Compound	Symmetry	Theory	Result
Y2O2(CN2)	P-3m1, trigonal	hybrid DFT (HSE06)	calculated least direct gap 5.21 eV; calculated band gap with spin-orbit coupling 5.20 eV; density 4.28 g/cm³; energy above competing phases -58 meV/atom
RbV5S8	Cm	hybrid DFT (HSE06)	calculated least direct gap 1.47 eV
RbNiVS3	P21/m, monoclinic	hybrid DFT (HSE06)	calculated least direct gap 1.25 eV
GdCu2InO4	P-3m1, trigonal	DFT (r2SCAN)	calculated least direct gap 0.92 eV
NaY2PaS6	R3	hybrid DFT (HSE06)	calculated least direct gap 3.35 eV; calculated band gap with spin-orbit coupling 3.20 eV; calculated least direct gap with spin-orbit coupling 3.23 eV
K2LiSbO4	I-4, tetragonal	DFT (r2SCAN)	calculated least direct gap 3.60 eV; calculated band gap with spin-orbit coupling 3.60 eV
CdCl2-type MnCl2	-	r²SCANh	calculated least direct gap 5.15 eV
CaMgSe2	R3m, rhombohedral	hybrid DFT (HSE06)	calculated least direct gap 3.37 eV; calculated band gap with spin-orbit coupling 3.00 eV